DFT results

* amorphous Ta0.59Bi0.41O2.09: r²SCAN+rVV10 (remark: a learned potential made the glass) S_vib(300 K) 2.85 k_B per atom, energy of zero-point motion 63.5 meV per atom
* amorphous silicon boron oxynitride (B/(Si+B) = 0.4, N/(N+O) = 0.48): r²SCAN+rVV10 (remark: a learned potential made the glass) S_vib(300 K) 1.30 k_B per atom, energy of zero-point motion 119 meV per atom
* amorphous As0.43Te0.3Ge0.27: r²SCAN+rVV10 (remark: a learned potential made the glass) S_vib(300 K) 4.97 k_B per atom, energy of zero-point motion 25.3 meV per atom
* amorphous La0.58Zr0.42O1.71: r²SCAN+rVV10 (remark: a learned potential made the glass) S_vib(300 K) 2.80 k_B per atom, energy of zero-point motion 56.7 meV per atom
* amorphous Ta0.79Ga0.21O2.29: r²SCAN+rVV10 (remark: a learned potential made the glass) S_vib(300 K) 2.42 k_B per atom, energy of zero-point motion 72.1 meV per atom
* amorphous Se0.56As0.44: r²SCAN+rVV10 (remark: a learned potential made the glass) S_vib(300 K) 5.02 k_B per atom, energy of zero-point motion 26.3 meV per atom
* amorphous Fe0.7B0.22Nb0.08: DFT (r2SCAN) (remark: a learned potential made the glass) S_vib(300 K) 2.98 k_B per atom, energy of zero-point motion 49.6 meV per atom
* amorphous Co0.47Fe0.34B0.19: DFT (r2SCAN) (remark: a learned potential made the glass) S_vib(300 K) 3.08 k_B per atom, energy of zero-point motion 47.6 meV per atom